RuSbP (space group P2_1/c) by DFT-r2SCAN → resistivity times mean free path along worst axis 27.3 ×10⁻¹⁶ Ω m²
Ba2AlGe2 (space group Ibam) by DFT-r2SCAN → resistivity times mean free path along worst axis 92.8 ×10⁻¹⁶ Ω m²